DFT results

formula; space group; functional; result
Mn₂NaF₅; Cmcm, orthorhombic; r2SCAN+U; cell volume (Z = 4) 473.9 Å³
Cu3Se2; P-421m; PET-OMat-S (machine-learned potential); cell volume (10 atoms) 176.6 Å³
RaMoP₂O₈; P1̄, triclinic; r2SCAN+U; cell volume (Z = 1) 176.5 Å³
Zn₃Cd₅SSe₇; R3m, rhombohedral; GGA-PBEsol; "cell volume (hexagonal axes, 48 atoms) 1224 Å³; volume per atom 25.50 Å³"
ZnCuBaAs₂; Cccm, orthorhombic; r²SCAN; "cell volume 437.6 Å³; number of formula units Z 4"
Ge₅Si; P3̄m1, trigonal; PET-OMAD-S (machine-learned potential); "cell volume 266.7 Å³; number of atoms in the cell 12"
AlCu₂Mo₃; P4/mmm, tetragonal; r2SCAN-L; cell volume (Z = 1) 85.51 Å³
ZnHgTe₂; P3m1, trigonal; Stillinger-Weber (force field); "cell volume 370.7 Å³; number of atoms in the cell 12; volume per atom 30.89 Å³"